First-principles data

RuPSe in P21/c, Ru vacancy, in the growth that favours it most
functional: r²SCAN with HSE06 band edges
remark: further charges may be stable
E_form (E_F at midgap): 2.51 eV

As₄CdMgSn₂ in I-4, no. 82, Hᵢ center, in the growth limit that most favours this defect
functional: r²SCAN+rVV10 with HSE06 band edges
E_form (E_F at midgap): 1.25 eV

Ca₂O₈Se₃ in P-1, no. 2, Li_Ca center, 2i site at (0.21, 0.34, 0.04), under the growth conditions most favorable for the defect
functional: r²SCAN with HSE06 band edges
E_form (E_F at midgap): 0.39 eV

BaF₄GeO in Pbcm, no. 57, N_O center, in the growth limit that most favours this defect
functional: r²SCAN with HSE06 band edges
E_form (E_F at midgap): 3.01 eV

Al₂Se₂Te in I4₁md, no. 109, V_Al center, in the growth limit that most favours this defect
functional: r²SCAN+rVV10 with HSE06 band edges
E_form (E_F at midgap): 1.57 eV

baddeleyite-type titanium dioxide in P2₁/c, no. 14, N_O center, site 4e, (x, y, z) = (0.05, 0.74, 0.54), μ limit with the lowest defect E_form
functional: r²SCAN with HSE06 band edges
remark: further charges may be stable
E_form (E_F at midgap): 2.35 eV

SrAgSF in P4/nmm, Li on Sr's site, in the growth that favours it most
functional: r²SCAN with HSE06 band edges
remark: The perfect crystal gains by a distortion that a defect or a carrier set off in another calculation, so it is probably unstable at 0 K, and these numbers are for the undistorted form
E_form (E_F at midgap): 0.54 eV

chalcopyrite BeGeP₂, V_Be center, in the growth limit that most favours this defect
functional: r²SCAN with HSE06 band edges
remark: further charges may be stable
E_form (E_F at midgap): 2.13 eV

SrGa2As2 in P2/m, C on As's site, site 2n at 0.24 0.5 0.02, in the growth that favours it most
functional: r²SCAN with HSE06 band edges
E_form (E_F at midgap): 1.77 eV

chalcopyrite copper gallium telluride, Gaᵢ center, in the growth limit that most favours this defect
functional: r²SCAN+rVV10 with HSE06 band edges
E_form (E_F at midgap): 2.14 eV

wurtzite CdSe in P63mc, interstitial Cd, in the growth that favours it most
functional: r²SCAN+rVV10 with HSE06 band edges
remark: further charges may be stable
E_form (E_F at midgap): 0.58 eV

AuBaLaSe₂Te in Cmcm, no. 63, Mg_La center, in the growth limit that most favours this defect
functional: r²SCAN+rVV10 with HSE06 band edges
E_form (E_F at midgap): 0.49 eV

magnesium thioaluminate (MgAl₂S₄) in R-3m, no. 166, Si_Al center, in the growth limit that most favours this defect
functional: r²SCAN+rVV10 with HSE06 band edges
E_form (E_F at midgap): 1.34 eV

yttrium oxyfluoride (YOF) in Pnma, no. 62, N_O center, in the growth limit that most favours this defect
functional: r²SCAN with HSE06 band edges
E_form (E_F at midgap): 1.47 eV

ZnSe2O5 in Pbcn, Zn vacancy, in equilibrium with the phases into which the crystal would decompose
functional: r²SCAN with HSE06 band edges
E_form (E_F at midgap): 0.73 eV

lanthanum selenite (La₂(SeO₃)₃) in Pnma, no. 62, Liᵢ center, in the growth limit that most favours this defect
functional: r²SCAN with HSE06 band edges
remark: further charges may be stable
E_form (E_F at midgap): 0.40 eV

magnesium germanium arsenide (MgGeAs₂) in I-42d, no. 122, C_As center, in the growth limit that most favours this defect
functional: r²SCAN with HSE06 band edges
E_form (E_F at midgap): 2.40 eV

hafnium oxysulfide (HfOS) in P2₁3, no. 198, Cl_O center, in the growth limit that most favours this defect
functional: r²SCAN with HSE06 band edges
E_form (E_F at midgap): 1.50 eV

AsBa₂Li₂Sb in P-6m2, no. 187, V_Ba center, in the growth limit that most favours this defect
functional: r²SCAN+rVV10 with HSE06 band edges
remark: further charges may be stable
E_form (E_F at midgap): 1.21 eV

MgCd4S5 in R3m, Mg vacancy, in the growth that favours it most
functional: r²SCAN+rVV10 with HSE06 band edges
remark: further charges may be stable
E_form (E_F at midgap): 2.12 eV

AsCdP in I2₁2₁2₁, no. 24, V_P center, in the growth limit that most favours this defect
functional: r²SCAN with HSE06 band edges
remark: further charges may be stable
E_form (E_F at midgap): 1.11 eV

CdGa4P4S in R3m, P on S's site, in the growth that favours it most
functional: r²SCAN with HSE06 band edges
E_form (E_F at midgap): 0.19 eV

calcium diselenite (CaSe₂O₅) in Pbca, no. 61, Hᵢ center, in the growth limit that most favours this defect
functional: r²SCAN with HSE06 band edges
E_form (E_F at midgap): 1.36 eV

S₄SrY₂ in Cmcm, no. 63, F_S center, 4c position, (x, y, z) = (0, 0.45, 0.25), growth chemical potentials minimizing the defect's E_form
functional: r²SCAN+rVV10 with HSE06 band edges
E_form (E_F at midgap): -0.54 eV

scheelite-type lutetium orthovanadate, F_O center, in the growth limit that most favours this defect
functional: r²SCAN with HSE06 band edges
E_form (E_F at midgap): -0.11 eV

orthorhombic GaO₅ScSr₂, Li_Sr center, in the growth limit that most favours this defect
functional: r²SCAN with HSE06 band edges
remark: further charges may be stable
E_form (E_F at midgap): 0.72 eV

Zn4P6ON12 in I-43m, C on O's site, in equilibrium with the phases into which the crystal would decompose
functional: r²SCAN with HSE06 band edges
E_form (E_F at midgap): 3.18 eV

CsHoTe₃Zn in Cmcm, no. 63, Zr_Ho center, in the growth limit that most favours this defect
functional: r²SCAN+rVV10 with HSE06 band edges
E_form (E_F at midgap): 0.27 eV

Ag₃P₁₁ in Cm, no. 8, Ge_P center, 4b position, fractional coordinates 0.33, 0.28, 0.27, optimal growth conditions for forming the defect
functional: r²SCAN with HSE06 band edges
E_form (E_F at midgap): 0.38 eV

rocksalt yttrium nitride, V_Y center, in the growth limit that most favours this defect
functional: r²SCAN with HSE06 band edges
E_form (E_F at midgap): 6.49 eV

AsPSnZn in I2₁2₁2₁, no. 24, V_P center, in the growth limit that most favours this defect
functional: r²SCAN with HSE06 band edges
remark: further charges may be stable
E_form (E_F at midgap): 1.35 eV

AlGaSe₅Sr₂ in Cmc2₁, no. 36, La_Sr center, 4a position (0, 0.12, 0.38), optimal growth conditions for forming this defect
functional: r²SCAN+rVV10 with HSE06 band edges
E_form (E_F at midgap): -0.14 eV